Zr3Rh4Si4 (zirconium rhodium silicide) [Immm]; DFT-r2SCAN; unit cell volume (22 atoms): 343.6 Å³
CdHg2S2Se [Cmc21]; DFT-PBEsol; unit cell volume (Z = 4): 633.6 Å³; volume per atom: 26.40 Å³
CaLaMgGaO5 [P212121]; DFT-HSE06; unit cell volume: 472.0 Å³; number of formula units Z: 4
C14H4I6N4 [P-1]; PBEsol+D3; unit cell volume (Z = 1): 499.9 Å³